| formula | space group | system | method | charge gap of the paramagnetic DMFT solution [eV] | DMFT mass enhancement | Sommerfeld coefficient γ per formula unit from DMFT [mJ/(mol K²)] | maximum persistent local moment μ_loc (one Cartesian component, paramagnetic DMFT) [μB] | largest equal-time local moment along one axis in DMFT [μB] |
|---|---|---|---|---|---|---|---|---|
| As2 Ba1 O1 Ti2 | #123 | double counting: fixed, kelvin: 600 | PBEsol+DMFT at 600 K with a fixed double counting, paramagnetic | 0.0 | 1.3 | 10.3 | 0.3 | 1.51 |